Task: estimate the HSE06 hybrid DFT result for Br2K5NaO2 [#38].
Answer: computed direct band gap 2.50 eV and computed electronic band gap Eg with SOC included 2.50 eV

Task: estimate the r2SCAN meta-GGA result for FeNbP2 [#62].
Answer: average QTAIM atomic volume of Nb 12.7 Å3, average QTAIM atomic volume of Fe 10.4 Å3 and average QTAIM atomic volume of P 16.4 Å3

Q: What does HSE06 hybrid DFT give for AuRhSe4 [#10]?
A: The computed band-gap energy is 0.39 eV.

Q: What does r2SCAN meta-GGA give for PS4Yb [#142]?
A: The number of electrons in occupied 5d states per Yb atom is 1.8, the number of electrons in occupied 4f states per Yb atom is 13.4, the band center ε_4f − E_VBM of occupied Yb states is -1.36 eV, the number of electrons in occupied 3p states per P atom is 2.8, the number of electrons in occupied 3p states per S atom is 4.5 and the band center ε_3p − E_VBM of occupied S states is -2.25 eV.

Task: estimate the r2SCAN meta-GGA result for Pt3SrZn2 [#191].
Answer: spectral position of the reflectivity minimum 670 nm and reflectance at the local minimum of the reflection spectrum 53 %

Task: estimate the r2SCAN meta-GGA result for SeY [#187].
Answer: Y–Se nearest-neighbor distance 2.93 Å

Q: What does r2SCAN meta-GGA give for LaMgPtZn2 [Imm2]?
A: The absorption cross section per unit volume of a small sphere in water from 400 to 700 nm is 23 μm²/μm³ and the absorption cross section per unit volume of a small sphere in water from 700 to 1350 nm is 4.2 μm²/μm³.

Task: estimate the r2SCAN meta-GGA result for InNbRh2 [#139].
Answer: number of electrons in occupied 5p states per In atom 2.2 and DOS-weighted average of E − EF over occupied In 5p states -3.77 eV

Q: What does r2SCAN+rVV10 give for CdCl5Cs3 [#140]?
A: The specific heat cv at 298 K is 0.316 J/g·K.

Task: estimate the r2SCAN meta-GGA result for CuGaF6 [R-3] (at 300 K).
Answer: κ_lat 14 W m-1 K-1, monoisotopic lattice thermal conductivity 14 W m-1 K-1, lattice thermal conductivity of a polycrystal with 100 nm grains 9.2 W m-1 K-1, phononic thermal diffusivity 4.6 mm²/s, isochoric heat capacity per unit volume 3.03 MJ/(m³ K) and anharmonic phonon linewidth as a percentage of phonon frequency (weighted by heat capacity) 1.7

Q: What does r2SCAN meta-GGA give for Au3Cu2Pt [#12]?
A: The bare Drude plasma energy is 5.84 eV, the smallest principal value of unscreened ħω_p is 5.58 eV, the −ε′/ε″ (633 nm) is 0.67, the fraction of incident sunlight absorbed by an opaque specimen is 31 %, the visible light transmittance of a 10 nm film is 30 % and the spectral width of the indefinite-permittivity range is 0.00 eV.

Q: What does r2SCAN meta-GGA give for Co2As [P-62m]?
A: The modulus of rigidity (G) is 62.5 GPa, the Young's modulus E is 167 GPa, the Poisson coefficient is 0.33, the crystal density is 8.81 g cm⁻³, the bulk modulus (K) is 165 GPa and the elastic anisotropy index Aᵁ is 0.10.
In the lab, Co2As (phase not stated) shows a density of 8.28 g/cm³.

Q: What does HSE06 hybrid DFT give for YNiHgSn2 [I-4m2]?
A: The cell volume per atom is 22.3 Å³/atom.

Q: What does HSE06 hybrid DFT give for MgAl2Te4 [I-42m]?
A: The computed direct band gap is 2.29 eV, the computed electronic band gap Eg with SOC included is 2.02 eV and the computed direct band gap with SOC is 2.02 eV.

Task: estimate the r2SCAN meta-GGA result for the (100) surface of SrIr2 [Fd-3m] (ending in 2 Ir over Sr).
Answer: E_vac − EF 4.12 eV

Q: What does r2SCAN meta-GGA give for a random mixed crystal of Lu0.5Bi0.5VO4 [#88]?
A: The formation energy from the elements is -2.67 eV/atom.

Q: What does PET-OMAD-S (machine-learned potential) give for a tungsten dopant on a tin site (W_Sn) in PtSe4Sn [#164] (1/4 substitution) (remark: doubtful: it includes the strain energy of another functional's geometry)?
A: The ΔE_sub is 0.35 eV.

Q: What does r2SCAN meta-GGA give for Ir4Mg3V [#123]?
A: The bare Drude plasma energy is 4.90 eV, the smallest principal value of unscreened ħω_p is 4.54 eV, the lowest plasmon energy ħω_pl is 16.67 eV, the fraction of incident sunlight absorbed by an opaque specimen is 41 %, the visible light transmittance of a 10 nm film is 14 % and the spectral width of the indefinite-permittivity range is 0.00 eV.

Task: estimate the HSE06+BSE result for beta-Al2O5Ti.
Answer: lowest direct exciton binding energy 1.093 eV, E_opt (first bright exciton) 3.959 eV and n at 589 nm including e–h interaction 2.050
Experiment gives Al2O5Ti (Cmcm) a refractive index of 2.025 (at 589 nm, least principal value).

Task: estimate the HSE06 hybrid DFT result for CO3Tl2 [#12].
Answer: cell volume per atom 20.9 Å³/atom

Q: What does DFT (PBEsol) give for Al2As3B [#119] ((001) biaxial strain, ε = +1.5%)?
A: The strain energy per atom is 3.774 meV/atom and the average of the two in-plane principal stresses (tension taken as positive) is 2.019 GPa.

Task: estimate the r2SCAN meta-GGA result for a 2D slab of SeTe3W2 [#10] (N = 2 layers).
Answer: surface electron affinity χ 3.53 eV

Q: What does r2SCAN+rVV10 and r2SCAN give for As2F12Mg [#2]?
A: The Frohlich constant for electrons is 3.41, the electron polaron binding energy is 224 meV, the electron-polaron mass m_pol is 1.9 m_0 and the average energy of the polar longitudinal-optic modes is 62 meV.

Q: What does PBE0 give for AlGaN4Sc2 [#82]?
A: The computed band-gap energy is 4.73 eV.